Calculated properties

According to PBEsol, Ni8MoCr (P4/m, No. 83) has a DOS within ~0.4 eV of E_F of 1.224 states/eV per atom, a VRH shear modulus G of 109.4 GPa, a Hill Young's modulus E_H of 286.8 GPa, a frequency of the highest optical mode at Γ in the computed cell of 282.8 cm⁻¹, an energy of mixing ΔE_mix (reference states: MoNi4 and CrNi4, both in space group I4/m) of 4.941 meV per atom and a Voigt-Reuss-Hill Poisson ratio ν_VRH of 0.310.
According to HSE06, CsYP2Se5S2 (C2) has a calculated minimum direct band gap of 2.36 eV and a calculated E_g (with SOC) of 2.35 eV.
At the HSE06 level, a divacancy (V2) (VSi–VSi) in Si (remark: shallow levels aren't counted) shows a most positive stable charge state of 1 e and a q_min (most negative stable charge) of -2 e.
According to r²SCAN+rVV10, AgHBr (Fmmm, No. 69) has an electric field gradient V_zz at Br of 10.6 ×10²¹ V/m², a η of the EFG at Br of 0.02, a magnitude of C_Q(Br) of 79.2 MHz and a highest zero-field quadrupole resonance frequency of the Br nuclei of 39.6 MHz.
According to r²SCAN+rVV10, BeCu2SiTe4 (I-42m, No. 121) (300 K) has a third-order anharmonic force in classically sampled thermal configurations as a percent of the harmonic force of 19, a four-phonon scattering as a percentage of all scattering of heat-carrying phonons of 14 and a coherence contribution to lattice thermal conductivity in percent of 1.
According to r²SCAN, Pd2AgO4 (Fd-3m, No. 227) has a formation energy from the elements of -0.40 eV per atom.
At the r²SCAN level, AlGa2Ca (Pnma, No. 62) shows a density of states at the Fermi level of 0.26 per eV per atom.
At the r²SCAN level, triclinic WCuO4 shows a DOS within ~0.4 eV of E_F of 0.355 states/eV per atom.
According to r²SCAN, VCuF6 (P-1, No. 2) has a magnitude of C_Q(V) of 5.57 MHz and a highest zero-field quadrupole resonance frequency of the V nuclei of 1.18 MHz.
At the HSE06 level, GaNa4I5(100) (C2/m, No. 12) (film thickness 13.1 Å) shows a surface ionization potential of 5.55 eV.
At the r²SCAN level, Pd9SnSb2 (P4/mmm) shows a C_abs/V of a small sphere in water (400–700 nm) of 14 μm²/μm³ and a C_abs/V of a small sphere in water (700–1350 nm) of 3.2 μm²/μm³.
According to r²SCAN, Ca2ZnBiN (P4/mmm) has an avg. Im ε_inter for λ from 800 to 2500 nm of 8.2.
At the LDA level, Al2Ni4ZrSc (P-6m2, No. 187) shows a DOS within ~0.2 eV of E_F of 0.752 states/eV per atom.
At the r²SCAN+rVV10 level, Rb2KSbCl6 (P21/c) shows a calculated minimum direct band gap with spin-orbit coupling of 3.58 eV.
According to PBEsol, LaAlF6 (Fm-3m) has an ε(0) of 5.8.
At the rVV10 level, rock-salt SrTe (Fm-3m) shows a G_iso of 21.2 GPa, a polycrystalline elastic modulus E of 52.7 GPa, an isotropic Poisson's ratio of 0.245, an elastic constant C11 of 82.0 GPa, an elastic constant C12 of 10.8 GPa and an elastic constant C13 of 10.8 GPa.
At the G0W0+BSE level, RuO4 (C2/c, No. 15) shows an E_opt (first bright exciton) of 3.740 eV.
At the r²SCAN level, GaNbCo2 (P6_3/mmc, No. 194) shows a number of 3d electrons per cobalt atom in filled states of 7.8, a band center ε_3d − E_F of occupied Co states of -2.41 eV, a number of 4d electrons per niobium atom in filled states of 4.3, a band center ε_4d − E_F of occupied Nb states of -2.54 eV, a number of 4s electrons per gallium atom in filled states of 1.2 and a band center ε_4s − E_F of occupied Ga states of -7.34 eV.
At the r²SCAN level, V2EuK3O8 (P2_1/m, No. 11) shows an rms displacement of V along the a axis at 298 K of 0.086 Å, an rms displacement u_rms of V along [010] at T = 298 K of 0.089 Å, a r.m.s. amplitude of thermal vibration of V along the c-axis at T = 298 K of 0.080 Å, an rms displacement of O along the a axis at 298 K of 0.139 Å, an rms displacement u_rms of O along [010] at T = 298 K of 0.149 Å and a r.m.s. amplitude of thermal vibration of O along the c-axis at T = 298 K of 0.127 Å.
According to r²SCAN, MoF3 (R-3c) has a density of 4.47 g/cc, an energy relative to competing phases of -123 meV per atom and a cohesion energy of 4.66 eV per atom. As measured, it has a density of 4.64 g/cm³ (VF3 type, rhombohedral, powder, directly observed density, not X-ray).
At the r²SCAN+rVV10 level, a self-localized electron in CdMg2Se3 (Cc, No. 9) (remark: no self-trapped carrier was found) shows a stabilisation energy of the self-trapped state of 0.00 eV.
At the r²SCAN level, a neutral vacancy on the Si sublattice (VSi) (site 4 of 4) in Ge7Si4C3 (R3m, No. 160) (42 atoms/cell) shows a DOS within ~0.4 eV of E_F of 0.144 states/eV per atom.
According to r²SCAN, β-Ga2O3 (C2/m, No. 12) has a largest ω_LO among the polar modes of 791 cm⁻¹.
According to a learned potential, harmonic, on a structure that the potential relaxed and DFT didn't, AlLa3O6 (Cmc2_1, No. 36) has a minimum optical mode frequency at Γ from a machine-learning force field (MLFF, imaginary modes negative) of 71 cm⁻¹, an ω_max(Γ) (MLIP, no LO-TO splitting) of 724 cm⁻¹, a lowest phonon frequency at cell-doubling wavevectors from a machine-learning potential (negative if imaginary) of 51 cm⁻¹, a MLIP minimum phonon frequency ω_min (negative if imaginary, otherwise 0) of 0 cm⁻¹, a highest phonon frequency from a machine-learned interatomic potential of 760 cm⁻¹ and an average phonon frequency from a machine-learning interatomic potential of 329 cm⁻¹.